Simulation summary

In12Sn3Bi (space group P4/mmm, no. 123) / r2SCAN meta-GGA / interband ε2 (3 eV): 6.7 / interband ε2 (5 eV): 1.4
CaLa3Fe (space group Pm-3m) / r2SCAN meta-GGA / interband ε2 (3 eV): 11 / interband ε2 (5 eV): 3.1
TaCo2Zn (space group Fm-3m, no. 225) / r2SCAN meta-GGA / interband ε2 (0.5 eV): 18 / interband ε2 (0.75 eV): 16 / interband ε2 (1 eV): 15 / interband ε2 (1.25 eV): 18 / interband ε2 (1.5 eV): 19 / interband ε2 (2 eV): 22
SrCa2SnN (space group P4/mmm) / r²SCAN+rVV10 / interband ε2 (0.5 eV): 13 / interband ε2 (0.75 eV): 16 / interband ε2 (1 eV): 11 / interband ε2 (1.25 eV): 5.4 / interband ε2 (1.5 eV): 3.5 / interband ε2 (2 eV): 1.3